Computed values

Crystal, Space group, Functional, Specific heat cv at 298 K [J/g·K]
CdSiN2, #33, r2SCAN, 0.391
yttrium silver fluoride (Y2AgF7), #166, r2SCAN, 0.524
SrVF6, P-1, r2SCAN+U, 0.658
SrAl2SiO3N2, #19, r2SCAN, 0.595
magnesium hafnium sulfide (Mg6HfS8), #225, r2SCAN, 0.582
MgIn2F8, C2/m, r2SCAN, 0.566
PNF2, #36, r2SCAN+rVV10, 0.766
AgZnAsO4, #82, r2SCAN, 0.431
SrHf(BO3)2, #148, r2SCAN, 0.422
InGa3O6, P-1, r2SCAN, 0.443
monoclinic FePO4·2H2O, -, r2SCAN+U, 0.867